According to r²SCAN+D4, a 2D sheet of SrTl2O2 (space group R-3m) (2-layer) has a cleavage energy of 0.3 J/m^2.
At the RPA+ on r²SCAN's orbitals level, Cu migration by the interstitial mechanism in GaSb (zinc-blende, charge +1) shows a migration barrier in all three dimensions of 0.15 eV.
According to r²SCAN+rVV10, Tl3La2NdTe6 (space group C2/m) has an avg. Bader charge (Tl) of 0.49 e, an avg. Bader charge (La) of 1.73 e, an avg. Bader charge (Nd) of 1.75 e and an avg. Bader charge (Te) of -1.11 e.
According to r2SCAN, La2Cu3ZnGa4 (space group P-4m2) has a size of the Zn NMR quadrupolar coupling CQ of 7.22 MHz and a position of the highest-frequency peak in the zinc NQR spectrum of 2.17 MHz.
At the HSE06 + spin-orbit coupling level, valence-band holes in Ba2AuInO4 (space group P4/mmm) shows a Seebeck coefficient at room temperature and a carrier concentration of 1e+18 cm⁻³ of 479 uV/K.
According to HSE06, Hf2SiN4 (space group Fd-3m) has a theoretical band gap of 0.0 eV.
At the r2SCAN level, CsGaCr2O8 (space group P-3m1) shows an energy above hull (E_hull) of 8 meV per atom, a cohesive energy of 4.74 eV per atom and a density of 3.52 g/cm^3.
According to r²SCAN+rVV10, La2IrTe (space group R3m) has a second-order elastic constant C11 of 98.2 GPa, a second-order elastic constant C12 of 48.2 GPa, a second-order elastic constant C13 of 51.1 GPa, a second-order elastic constant C33 of 123 GPa, a second-order elastic constant C44 of 24.2 GPa and a second-order elastic constant C14 of -2.8 GPa.